Simulation summary

crystal  symmetry  case  theory  remark  result
MgBe$_{2}$S$_{3}$  No. 9  Li at the Be position (LiBe), on the 4a site, fractional coordinates 0.5, 0.24, 0.99  r2SCAN with HSE06 band edges  further charges may be stable  unpaired electrons (charge 0) 1; unpaired electrons (charge -1) 0.00
MnSiO$_{3}$ (manganese(II) metasilicate)  No. 15  -  r2SCAN+U  -  shear modulus 46 GPa; Young's modulus 119 GPa
BaCa$_{2}$LaAu$_{4}$  No. 166  -  DFT (r2SCAN)  -  states at Fermi level with spin-orbit coupling 0.63 per eV per atom
BiO(IO3)  Pca21  -  DFT (r2SCAN)  signs depend on the cell's orientation  second-harmonic coefficient (d31) -11.4 pm/V; second-harmonic coefficient (d33) -10.7 pm/V; second-harmonic coefficient (d32) 2.45 pm/V
rock-salt lutetium monotelluride  -  -  r2SCAN+rVV10  -  formation energy -1.3 eV/atom
BiZn2VO6  P-1  Bi on Zn's site, site 2i at 0.28 0.91 0.59, in the growth that favours it most  r2SCAN with HSE06 band edges  further charges may be stable  formation energy with Fermi level at valence band top (charge +3) -3.67 eV; formation energy with Fermi level at valence band top (charge +2) -2.87 eV; formation energy with Fermi level at valence band top (charge +1) -1.97 eV
ScNiPt$_{4}$Ga$_{2}$  No. 123  -  DFT (r2SCAN)  -  absorption of a small sphere in water (400 to 700 nm) 13 μm²/μm³; absorption of a small sphere in water (700 to 1350 nm) 3.8 μm²/μm³
melt-quenched amorphous germanium-arsenic-tellurium-selenium (11 at.% Ge, 6 at.% As, 9 at.% Te and 74 at.% Se)  -  -  r2SCAN with HSE06's shift  a learned potential made the glass  refractive index at 1550 nm 2.752